DFT results

formula & symmetry & functional & states at the Fermi level per eV per atom of its element (Ca 3d) & states at the Fermi level per eV per atom of its element (In 5s) & states at the Fermi level per eV per atom of its element (In 5p) & states at the Fermi level per eV per atom of its element (Sn 5s) & states at the Fermi level per eV per atom of its element (Sn 5p) \\
\hline
Ca2InSn & Fm-3m & r2SCAN meta-GGA & 0.33 & 0.041 & 0.89 & 0.097 & 0.29 \\